r2SCAN predicts that hexagonal Sc$_3$PtIn$_3$Sn$_2$ (P$\bar{6}$2m) has a unit-cell volume (Z = 1) of 199.7 Å³.
PBE gives L12 Cu$_3$Pd a unit-cell volume of 51.33 Å³ and a number of atoms in the cell of 4.
revPBE gives cubic LaIn$_3$ (Pm$\bar{3}$m) a unit-cell volume of 113.2 Å³ and a number of atoms in the cell of 4.
revPBE+D3 predicts that NaCl-type YbTe has a unit-cell volume (8 atoms) of 233.0 Å³.
rev-vdW-DF2 predicts that monoclinic SiSeCl$_2$ (C2/m) has a unit-cell volume of 370.2 Å³ and a number of atoms in the cell of 16.
r2SCAN+U+rVV10 predicts that orthorhombic YWMoO$_6$ (Pna2$_1$) has a unit-cell volume of 437.4 Å³ and a number of formula units Z of 4.
rVV10 predicts that fluorite EuF$_2$ has a unit-cell volume of 198.5 Å³ and a number of atoms in the cell of 12.
r2SCAN gives monoclinic MoIrPt$_2$ (C2/m) a unit-cell volume of 715.2 Å³ and a number of formula units Z of 12.